Computed values

formula  symmetry  method  result
ordered In$_{0.5}$Ga$_{0.5}$Sb$_{2}$  P3m1, #156  r2SCAN+rVV10  volume of the conventional unit cell (72 atoms) 2241 Å³
Sc$_{2}$YN$_{3}$  P$\bar{3}$m1, #164  r²SCAN  volume of the conventional unit cell 75.09 Å³; number of formula units Z 1; volume per atom 12.51 Å³
Co$_{2}$CaO$_{4}$  Pnma, #62  r2SCAN+U  volume of the conventional unit cell 261.5 Å³; number of atoms in the cell 28
AgSe6I2  P-1  r2SCAN+rVV10  volume of the conventional unit cell 259.2 Å³; number of atoms in the cell 9
H2CdO2  Cm  r²SCAN  volume of the conventional unit cell (Z = 4) 199.6 Å³
Lu2PdZnO6  R-3  PBEsol  volume of the conventional unit cell (hexagonal axes, Z = 3) 348.3 Å³
BeHg4Se5  I-4  r²SCAN  volume of the conventional unit cell (Z = 2) 528.4 Å³
ScKF$_{4}$  C2/m, #12  r²SCAN  volume of the conventional unit cell (48 atoms) 802.1 Å³
ordered In$_{0.6}$Ga$_{0.4}$P  R$\bar{3}$m, #166  PBEsol  volume of the conventional unit cell (hexagonal axes) 562.8 Å³; number of atoms in the cell 30
RbMnFeS3  C2221  r²SCAN  volume of the conventional unit cell 599.8 Å³; number of atoms in the cell 24; volume per atom 24.99 Å³
orthorhombic CsPbBr3  Pnma  PBEsol  volume of the conventional unit cell (20 atoms) 734.5 Å³
Al5SiO2N5  P63mc  r²SCAN  volume of the conventional unit cell 252.5 Å³; number of atoms in the cell 26; volume per atom 9.710 Å³
GaS  Amm2  PET-MAD-S 1.6+D3(BJ) (machine-learned potential)  volume of the conventional unit cell (16 atoms) 341.5 Å³
Ga3AlBN5  R3m  PET-OMat-S (machine-learned potential)  volume of the conventional unit cell (hexagonal axes, Z = 3) 311.9 Å³; volume per atom 10.40 Å³
PbSe$_{2}$  P4$_{2}$/mnm, #136  LDA  volume of the conventional unit cell 177.6 Å³; number of atoms in the cell 6
FeSi-type AlPd  -  LDA  volume of the conventional unit cell 111.4 Å³; number of atoms in the cell 8